K2TeCl4 (I4/mmm) was studied in r2SCAN + spin-orbit coupling, where its SOC-corrected r2SCAN band gap equals 2.24 eV.
When In2Te3 (cubic, F-43m) is measured, the formation enthalpy is -191.6 kJ/mol, or -0.3972 eV/atom (298 K). In₂Te₃ (Fdd2) was studied in PET-OMat-S (machine-learned potential) (remark: doubtful: it relaxed to a cell whose proportions differ from the given one's by over 8%), where its ΔEf equals -0.19 eV per atom.
DyTbRb₂S₄ (P2/m) was studied in r2SCAN+rVV10, where its nearest-neighbour Dy–S distance equals 2.76 angstrom, its nearest-neighbour Tb–S distance equals 2.77 angstrom and its nearest-neighbour Rb–S distance equals 3.29 angstrom.
Within DFT (r2SCAN), Ti₃Zr₂Ge₄ (P2₁/c) is found to have a C44 of 87.2 GPa, a C55 of 81.2 GPa, a C66 of 108 GPa, a C15 of 5.2 GPa, a C25 of -1.2 GPa and a C35 of 0.5 GPa.
Within r2SCAN+U+rVV10, TlMnGeCl6 (P312) is found to have a ΔEf of -1.14 eV per atom.
Ta₂BaNaO₆ (P4/mmm) was studied in hybrid DFT (HSE06), where its density of states within about 0.2 eV of the Fermi energy equals 0.149 states/eV per atom.